Simulation summary

Within r2SCAN+D4, Cd5HgSe2Te4 (P3m1) is found to have a theoretical lowest direct band-gap energy E_dir of 0.434 eV.

Within r²SCAN, V11Ru (Immm) is found to have a V/N of 13.2 Å³ per atom.

FeGe2 (I4/mcm) was studied in MS2 (remark: in its own antiferromagnetic order), where its magnetic moment equals 0.00 μB/atom.

Within HSE06, Cr2CoAg2S6 (C2/m) is found to have a theoretical single-spin-channel band gap of 2.26 eV.